Pm-3m YPt3(111) on Fm-3m SrS(100) / r2SCAN+rVV10 (remark: this method failed a lab check: work of separation) / work of separation: 1.20 J/m²
MoSi2(110) covered by Ga(010) / r2SCAN+rVV10 / work of separation: 2.30 J/m² / work of adhesion (at most twice the metal's surface energy): 2.30 J/m² / spacing: 2.21 Å
NbB2(10-11) [P6/mmm] covered by Ni3Sn4(20-1) [C2/m] / r2SCAN+rVV10 / work of separation: 2.38 J/m² / shortest distance across: 2.00 Å / contact potential: -0.0177 eV
BP(110) [F-43m] covered by CaSnO3(10-14) [R-3] / r2SCAN+rVV10 / work of separation: 1.80 J/m² / shortest distance across: 1.47 Å / interface dipole: -1.37 eV
ScVO4(110) [I4_1/amd] covered by TiC(100) [Fm-3m] / r2SCAN+rVV10 (remark: this method failed a lab check: work of separation) / work of separation: 1.19 J/m²
Mg(0001) [P6_3/mmc] covered by Ti3Al(0001) [P6_3/mmc] / r2SCAN+rVV10 / work of separation: 2.42 J/m² / shortest distance across: 2.65 Å / contact potential: 0.529 eV
ScAl3(100) [Pm-3m] covered by CrO2(100) [P4_2/mnm] / r2SCAN+rVV10 / work of separation: 3.75 J/m² / shortest distance across: 1.74 Å / contact potential: 2.03 eV
AlGaN2(010) [Pmc2_1] [wurtzite (10-10)] covered by Mo3Te4(10-11) [R-3] / r2SCAN+rVV10 (remark: this method failed a lab check: work of separation) / work of separation: 0.638 J/m²
R-3m KLaO2(0001) on P63/mmc MoS2(0001) / r2SCAN+rVV10 / work of separation: 0.31 J/m² / shortest distance across: 3.18 Å / interface dipole: -2.78 eV
BaF2(111) [Fm-3m] covered by Mg2Ge(111) [Fm-3m] / r2SCAN+rVV10 / work of separation: 1.14 J/m² / shortest distance across: 1.99 Å / interface dipole: 1.55 eV
InGaO3(0001) [P6_3/mmc] covered by LaInO3(110) [Pnma] / r2SCAN+rVV10 / work of separation: 2.41 J/m² / shortest distance across: 1.79 Å / interface dipole: -0.96 eV
C2/c LiTa3O8(110) on Ama2 Sr2SnS4(010) / r2SCAN+rVV10 / work of separation: 0.92 J/m² / shortest distance across: 2.36 Å / interface dipole: 2.31 eV
Fm-3m LaBi(100) on P42/mnm MoO2(001), fit 2 / r2SCAN+rVV10 / work of separation: 1.79 J/m² / shortest distance across: 2.39 Å / contact potential: -0.374 eV
P-3m1 Sb2Te(0001) on Im-3m W(111), fit 2 / r2SCAN+rVV10 / work of separation: 2.86 J/m² / shortest distance across: 2.78 Å / contact potential: 0.446 eV
C2/m In2Ge2O7(110) on Cmcm InPO4(112) / r2SCAN+rVV10 / work of separation: 1.55 J/m² / shortest distance across: 2.06 Å / interface dipole: -0.62 eV
Fm-3m Ca(110) on F-43m YPtSb(110) / r2SCAN+rVV10 (remark: this method failed a lab check: work of separation) / work of separation: 1.63 J/m²
P-3m1 ZrSe2(0001) on P-3c1 Mg4Nb2O9(0001) / r2SCAN+rVV10 / work of separation: 0.366 J/m² / shortest distance across: 2.88 Å / interface dipole: -0.0140 eV
BaMg2Sb2(0001) [P-3m1] covered by ZnSe(100) [F-43m] / r2SCAN+rVV10 / work of separation: 0.854 J/m² / shortest distance across: 2.58 Å / interface dipole: 0.676 eV
bilayer Sr3Fe2O5Br2 / r2SCAN+rVV10 / work of separation: 0.32 J/m² / shear stiffness: 31.8 GPa/nm / gap between the layers' outermost nuclei: 2.567 Å
BaSrTi2O6(110) [I4mm] [perovskite (100)] covered by CaMg2Sb2(0001) [P-3m1] / r2SCAN+rVV10 / work of separation: 1.37 J/m² / shortest distance across: 2.05 Å / interface dipole: -0.02 eV
Cmcm CaSO4(100) on R-3m RbHoO2(0001) / r2SCAN+rVV10 / work of separation: 0.223 J/m² / shortest distance across: 3.17 Å / interface dipole: -0.00182 eV
YOF(0001) [R-3m] covered by Y2GeO5(20-1) [C2/c] / r2SCAN+rVV10 / work of separation: 1.08 J/m² / shortest distance across: 2.23 Å / interface dipole: 0.03 eV
AlAs(100) [F-43m] covered by La4Ti3O12(10-14) [R-3] / r2SCAN+rVV10 / work of separation: 1.95 J/m² / shortest distance across: 1.73 Å / interface dipole: -2.68 eV
NbGa3(001) [I4/mmm] covered by Mg(0001) [P6_3/mmc] / r2SCAN+rVV10 / work of separation: 2.02 J/m² / shortest distance across: 2.73 Å / contact potential: -0.577 eV
P63/m Si3N4(10-10) on P-3m1 MgBe2N2(0001) / r2SCAN+rVV10 / work of separation: 2.67 J/m² / shortest distance across: 1.73 Å / interface dipole: 1.61 eV
Cu(111) on MgTiO3(0001) (ilmenite structure) / r2SCAN+rVV10 (remark: this method failed a lab check: a work of adhesion's change between two substrates) / work of separation: 0.83 J/m² / work of adhesion (at most twice the metal's surface energy): 0.83 J/m² / contact angle: 124 degrees
Pna21 ZnGeN2(120) on C2/c BiVO4(11-1) / r2SCAN+rVV10 / work of separation: 1.30 J/m² / shortest distance across: 1.82 Å / interface dipole: 0.778 eV
InP(110) [F-43m] covered by CaIn2P2(10-10) [P6_3/mmc] / r2SCAN+rVV10 / work of separation: 0.818 J/m² / shortest distance across: 2.54 Å / interface dipole: -1.03 eV
CsPbF3(110) [Pm-3m] covered by ZrIr3(110) [Pm-3m] / r2SCAN+rVV10 (remark: this method failed a lab check: work of separation) / work of separation: 1.45 J/m²
P2/c InNbO4(110) on Fm-3m PbSe(110) / r2SCAN+rVV10 / work of separation: 0.655 J/m² / shortest distance across: 2.32 Å / interface dipole: 0.104 eV
I4/mcm Ir3Si(001) on Fm-3m Cu(110), fit 4 / r2SCAN+rVV10 / work of separation: 4.20 J/m² / shortest distance across: 2.43 Å / contact potential: 0.808 eV
CaZrO3(100) [Pnma] covered by InS(100) [Pnnm], coincidence cell 2 / r2SCAN+rVV10 / work of separation: 0.783 J/m² / shortest distance across: 2.05 Å / interface dipole: 1.13 eV